r²SCAN shifted to the HSE06 gap+SOC run on BiCuSCl₂ (Cmcm, #63) finished: na(589 nm) = 3.73, refractive index for 589 nm light polarised parallel to the b-axis = 3.30, n (E ∥ c, λ = 589 nm) = 2.94
r²SCAN+rVV10 run on Mn2Ga2Se5, sheet, two layers, turned 180°, Se over a deeper Se finished: cell length a = 3.864 angstrom, avg. NN distance rNN = 2.471 angstrom, vertical distance between the top and bottom atoms = 28.78 angstrom, interlayer separation d (center to center) = 16.01 angstrom
B3LYP run on zinc blende beryllium sulphide (F4̄3m, #216), geometry: r2SCAN finished: calculated E_gap = 4.7 eV [lab value: band gap = 5.5 eV]
r²SCAN+rVV10 run on La₄PdTe₃ (Cmmm, #65) finished: calculated E_gap = 0.0 eV
r²SCAN run on Ba₂LaFeO₆ (Fm3̄m, #225), at the lattice parameters of Ba₂ScFeO₆ finished: lowest optical-branch frequency at the BZ center (negative for an imaginary mode) = -49.54 cm-1
r²SCAN+rVV10 run on CoRuSe₂ (P4̄m2, #115) finished: cobalt electric field gradient (Vzz) = 1.20 ×10²¹ V/m², Co quadrupolar asymmetry parameter ηQ = 0.00, magnitude of CQ(Co) = 12.2 MHz, highest-frequency Co NQR line = 2.61 MHz, ruthenium electric field gradient (Vzz) = 0.77 ×10²¹ V/m², Ru quadrupolar asymmetry parameter ηQ = 0.00
r²SCAN+rVV10 run on Mo₂SiSe₂S₄ (P3̄m1, #164) finished: mass per unit volume = 4.93 g/cm^3, cohesive energy of the solid = 4.63 eV per atom, total density of states (TDOS) at EF = 0.034 per eV per atom
HSE run on Rb2NaCrI6 (P-3m1) finished: atomic volume = 44 A^3/atom
r²SCAN+rVV10 run on NaGaSe₂ (I4/mcm, #140) finished: atomic volume = 23 A^3/atom
GGA-PBEsol run on Sr2HFBr2 (P-4m2) finished: bulk elastic modulus = 42 GPa
r²SCAN run on La₂ZrRh₄Sb₃ (P4̄m2, #115) finished: Rh 4d electron count per atom (filled states) = 8.4, rhodium 4d band centre (filled states only, Fermi level at zero) = -2.70 eV, Sb 5s electron count per atom (filled states) = 1.5, antimony 5s band centre (filled states only, Fermi level at zero) = -10.29 eV, Sb 5p electron count per atom (filled states) = 3.4, antimony 5p band centre (filled states only, Fermi level at zero) = -3.78 eV
GGA-PBEsol run on Mg₄Pd₃In (P4/mmm, #123), at the lattice parameters of Mg₄Ag₃In finished: calculated E_gap = 0.0 eV
GGA-PBEsol run on La2SeO5 (Aem2) (remark: doubtful: it includes the strain energy of another functional's geometry) finished: ΔEf = -2.5 eV per atom
r²SCAN run on Ni₃ZnC (Pm3̄m, #221), (1 0 0) facet (remark: on the NiZn side of (100), next to Ni) finished: DFT-r2SCAN reaction barrier for H₂ dissociation from the adsorbed molecular precursor = 0.23 eV, r2SCAN transition-state energy for H₂ dissociation = -0.45 eV
GGA-PBEsol run on Mg₃Y₄Ru₂ (P2/m, #10), (1 1 0) facet, 3.4 Å thin film finished: workfunction = 3.2 eV
PET-OMat-S (machine-learned potential) run on Fe6Cu3PdRu2 (P4/mmm) finished: ΔEf = 0.1 eV per atom